Task: estimate the DFT (r2SCAN) result for AgCuIn2Se3S in P1.
Answer: formation energy -0.56 eV per atom

Task: estimate the DFT (r2SCAN) result for Pt7Cu4 in P-1.
Answer: formation energy -0.13 eV per atom

Task: estimate the r2SCAN+U result for MnVAsO6 in P-31c.
Answer: formation energy -1.92 eV per atom

Q: What does r2SCAN+SOC give for MgZnSiAl2 in I4mm?
A: The formation energy is 0.01 eV per atom.

Q: What does DFT (r2SCAN) give for Ta2V2C3 in C2/m?
A: The formation energy is -0.68 eV per atom.

Q: What does r2SCAN+U give for YFe15InSi15O48 in P1?
A: The formation energy is -2.49 eV per atom.

Task: estimate the hybrid DFT (HSE06) result for BaAuSn in P63/mmc (remark: doubtful: it includes the strain energy of another functional's geometry).
Answer: formation energy -0.70 eV per atom

Q: What does MS1 give for Ga2AlAsP4 in Amm2?
A: The formation energy is -0.19 eV per atom.

Q: What does r2SCAN+rVV10 give for CeBiOS2 in P4/nmm?
A: The formation energy is -1.95 eV per atom.

Q: What does DFT (r2SCAN) give for ThCu3 in P63/mmc?
A: The formation energy is -0.09 eV per atom.

Q: What does r2SCAN+U give for GdFeO4 in I41/amd?
A: The formation energy is -2.15 eV per atom.

Task: estimate the DFT (PBEsol) result for LaMn2Si2 in I4/mmm.
Answer: formation energy -0.53 eV per atom